First-principles data

At the r²SCAN+rVV10 level, VPdSe5 (Cmcm) shows an ε_2 at 3 eV excluding the intraband (Drude) term of 13 and an ε_2 at 5 eV excluding the intraband (Drude) term of 5.0.
At the r²SCAN+SOC level, electrons in La5B4N9 (Pbcm) shows an absolute Seebeck coefficient S(T = 600 K) at doping level N = 1e+18 cm⁻³ of -673 μV K⁻¹, an absolute Seebeck coefficient S(T = 600 K) at doping level N = 1e+19 cm⁻³ of -475 μV K⁻¹, an absolute Seebeck coefficient S(T = 600 K) at doping level N = 1e+20 cm⁻³ of -278 μV K⁻¹ and an absolute Seebeck coefficient S(T = 600 K) at doping level N = 1e+21 cm⁻³ of -96 μV K⁻¹.